Calculated properties

EuPaP2 (space group R-3m) / DFT-r2SCAN / states at the Fermi level: 0.87 per eV per atom
HfPdAg (space group I4mm), +1% uniaxial strain along [110] / CHGNet 0.3.0 (machine-learned potential) / energy relative to the unstrained cell: 0.521 meV/atom / uniaxial stress, positive in tension: 0.834 GPa